First-principles data

r2SCAN gives orthorhombic Ag3BaSn (No. 74) a states at Fermi level with spin-orbit coupling of 0.37 per eV per atom.
r2SCAN+rVV10 gives KNiNpSe3 (P21/m) a states at Fermi level with spin-orbit coupling of 0.30 per eV per atom.
r2SCAN predicts that tetragonal IrRuY2 (No. 123) has a states at Fermi level with spin-orbit coupling of 0.43 per eV per atom and a cohesive energy with spin-orbit coupling of 5.74 eV/atom.
r2SCAN gives cubic K4O12Pa3Th (No. 229) a states at Fermi level with spin-orbit coupling of 0.20 per eV per atom.
r2SCAN predicts that cubic AgIrZn2 (No. 225) has a states at Fermi level with spin-orbit coupling of 0.34 per eV per atom.
r2SCAN gives Pd5Ga2Sn (I4/mcm) a states at Fermi level with spin-orbit coupling of 0.34 per eV per atom.
r2SCAN predicts that hexagonal LaPt2Sn (No. 194) has a states at Fermi level with spin-orbit coupling of 0.51 per eV per atom.
r2SCAN predicts that PuMg2As2 (P-3m1) has a states at Fermi level with spin-orbit coupling of 0.40 per eV per atom.
r2SCAN predicts that tetragonal Ir4Mg3V (No. 123) has a states at Fermi level with spin-orbit coupling of 0.57 per eV per atom and a cohesive energy with spin-orbit coupling of 4.83 eV/atom.
r2SCAN gives monoclinic Au3InMg (No. 11) a states at Fermi level with spin-orbit coupling of 0.30 per eV per atom.
r2SCAN predicts that orthorhombic InPd2Pt (No. 59) has a states at Fermi level with spin-orbit coupling of 0.43 per eV per atom.
r2SCAN gives orthorhombic Au5GaY6 (No. 71) a states at Fermi level with spin-orbit coupling of 0.52 per eV per atom.
r2SCAN gives monoclinic Au4Cu3Zn2 (No. 12) a states at Fermi level with spin-orbit coupling of 0.25 per eV per atom.
r2SCAN+rVV10 gives ZnTe5 (Cmmm) a states at Fermi level with spin-orbit coupling of 0.40 per eV per atom.
r2SCAN gives triclinic As2FeIrMg2 (No. 2) a states at Fermi level with spin-orbit coupling of 0.43 per eV per atom.
r2SCAN gives tetragonal Au3Mg4Pt (No. 123) a states at Fermi level with spin-orbit coupling of 0.28 per eV per atom.
r2SCAN gives hexagonal Ge4Hf5 (No. 193) a states at Fermi level with spin-orbit coupling of 0.36 per eV per atom.
r2SCAN+rVV10 predicts that monoclinic NpRhS3Tl (No. 11) has a states at Fermi level with spin-orbit coupling of 0.38 per eV per atom.
r2SCAN gives orthorhombic AuCu2Sc6 (No. 71) a states at Fermi level with spin-orbit coupling of 0.78 per eV per atom.
r2SCAN gives cubic Ge6Ir7Lu4 (No. 229) a states at Fermi level with spin-orbit coupling of 0.32 per eV per atom.
r2SCAN predicts that tetragonal Pd4Sb3SnSr2 (No. 115) has a states at Fermi level with spin-orbit coupling of 0.48 per eV per atom.
r2SCAN+rVV10 predicts that triclinic AmAt2Se2 (No. 2) has a states at Fermi level with spin-orbit coupling of 0.69 per eV per atom.
r2SCAN+rVV10 predicts that monoclinic I4K7O (No. 12) has a states at Fermi level with spin-orbit coupling of 0.14 per eV per atom.
r2SCAN gives tetragonal Au4Ca3Mg (No. 123) a states at Fermi level with spin-orbit coupling of 0.49 per eV per atom.
r2SCAN gives hexagonal Ir3Y2Zr (No. 194) a states at Fermi level with spin-orbit coupling of 0.49 per eV per atom and a cohesive energy with spin-orbit coupling of 6.40 eV/atom.
r2SCAN+rVV10 gives MgSnBi2 (I-42d) a states at Fermi level with spin-orbit coupling of 0.03 per eV per atom.
r2SCAN predicts that tetragonal Al4Au3Ba2In (No. 115) has a states at Fermi level with spin-orbit coupling of 0.49 per eV per atom.
r2SCAN gives orthorhombic AgAuSr2 (No. 26) a states at Fermi level with spin-orbit coupling of 0.49 per eV per atom.
r2SCAN predicts that SrTaIr2Al (I-4m2) has a states at Fermi level with spin-orbit coupling of 0.59 per eV per atom.
r2SCAN gives tetragonal AgHfNSc2 (No. 123) a states at Fermi level with spin-orbit coupling of 0.63 per eV per atom.
r2SCAN gives orthorhombic B3C6I5La9 (No. 59) a states at Fermi level with spin-orbit coupling of 0.43 per eV per atom.
r2SCAN predicts that TiTa (P4/nmm) has a states at Fermi level with spin-orbit coupling of 1.28 per eV per atom and a cohesive energy with spin-orbit coupling of 6.01 eV/atom.